DFT results

| Crystal | Symmetry | Method | Result |
|---|---|---|---|
| Cu4TiS4 | P-43m | DFT-HSE06 | cell volume V (Z = 1) 159.8 Å³; volume per atom 17.76 Å³ |
| CaAgAs | P-62m | DFT-r2SCAN | cell volume V 192.4 Å³; number of atoms in the cell 9 |